PBEsol run on Hf9W4B in P63/mmc finished: cell volume = 526.7 Å³, number of formula units Z = 2
GFN1-xTB (tight binding) run on VN in Fm-3m, #225 finished: cell volume = 66.18 Å³, number of atoms in the cell = 8
r2SCAN run on NbSiC2 in P3m1, #156 finished: cell volume (8 atoms) = 97.98 Å³, volume per atom = 12.25 Å³
PBE run on cristobalite-type BPO4 finished: cell volume (Z = 2) = 132.0 Å³